Calculations on orthorhombic CuBiOS (C222_1) with DFT-r2SCAN yield a bulk over shear modulus of 4.21, a longitudinal sound speed of 3.33 km/s, a transverse sound speed of 1.42 km/s, a mean sound speed of 1.60 km/s, a Debye temperature of 178 K and a minimum lattice thermal conductivity of 0.48 W/(m K).

With DFT-r2SCAN, we obtain for langasite-type Ga2Ba3Ge4O14 a bulk over shear modulus of 2.10, a longitudinal sound speed of 5.74 km/s, a transverse sound speed of 3.10 km/s, a mean sound speed of 3.46 km/s, a Debye temperature of 427 K and a minimum lattice thermal conductivity of 1.1 W/(m K).

With DFT-r2SCAN, we obtain for tetragonal AlRhHf4 (I422) (remark: metallic, and in good metals electrons carry most of the heat) a bulk over shear modulus of 3.29, a longitudinal sound speed of 3.97 km/s, a transverse sound speed of 1.85 km/s, a mean sound speed of 2.08 km/s, a Debye temperature of 230 K and a minimum lattice thermal conductivity of 0.59 W/(m K).

Calculations on manganochromite (Cr2MnO4) with r²SCAN+U yield a bulk over shear modulus of 2.64, a longitudinal sound speed of 7.58 km/s, a transverse sound speed of 3.80 km/s, a mean sound speed of 4.26 km/s, a Debye temperature of 574 K and a minimum lattice thermal conductivity of 1.7 W/(m K).

Calculations on tetragonal SnCaO2S (P4mm) with DFT-r2SCAN yield a bulk over shear modulus of 2.04, a longitudinal sound speed of 6.07 km/s, a transverse sound speed of 3.30 km/s, a mean sound speed of 3.68 km/s, a Debye temperature of 426 K and a minimum lattice thermal conductivity of 1.1 W/(m K).

Calculations on orthorhombic CuErS2 (Pnma) with DFT-r2SCAN yield a bulk over shear modulus of 2.30, a longitudinal sound speed of 4.58 km/s, a transverse sound speed of 2.40 km/s, a mean sound speed of 2.69 km/s, a Debye temperature of 294 K and a minimum lattice thermal conductivity of 0.70 W/(m K).

Calculations on tetragonal RuMo4Nb5 (P4/mmm) with DFT-r2SCAN (remark: metallic, and in good metals electrons carry most of the heat) yield a bulk over shear modulus of 2.69, a longitudinal sound speed of 6.00 km/s, a transverse sound speed of 2.99 km/s, a mean sound speed of 3.36 km/s, a Debye temperature of 392 K and a minimum lattice thermal conductivity of 1.0 W/(m K).

With r²SCAN+rVV10, we obtain for orthorhombic SnZrS3 (Pnma) a bulk over shear modulus of 1.59, a longitudinal sound speed of 3.76 km/s, a transverse sound speed of 2.20 km/s, a mean sound speed of 2.44 km/s, a Debye temperature of 252 K and a minimum lattice thermal conductivity of 0.55 W/(m K).

With DFT-r2SCAN, we obtain for GeTa2O6 (Cc) a bulk over shear modulus of 1.71, a longitudinal sound speed of 5.33 km/s, a transverse sound speed of 3.06 km/s, a mean sound speed of 3.40 km/s, a Debye temperature of 434 K and a minimum lattice thermal conductivity of 1.2 W/(m K).

Calculations on monoclinic V4TiFeO12 (C2) with r²SCAN+U yield a bulk over shear modulus of 1.58, a longitudinal sound speed of 5.43 km/s, a transverse sound speed of 3.18 km/s, a mean sound speed of 3.53 km/s, a Debye temperature of 440 K and a minimum lattice thermal conductivity of 1.1 W/(m K).

Calculations on triclinic CoPr6Br10 (P-1) with r²SCAN+rVV10 yield a bulk over shear modulus of 1.87, a longitudinal sound speed of 2.56 km/s, a transverse sound speed of 1.43 km/s, a mean sound speed of 1.59 km/s, a Debye temperature of 146 K and a minimum lattice thermal conductivity of 0.29 W/(m K).

With DFT-r2SCAN, we obtain for Ba2CaMoO6 (Fm-3m) a bulk over shear modulus of 1.80, a longitudinal sound speed of 6.14 km/s, a transverse sound speed of 3.47 km/s, a mean sound speed of 3.86 km/s, a Debye temperature of 468 K and a minimum lattice thermal conductivity of 1.2 W/(m K).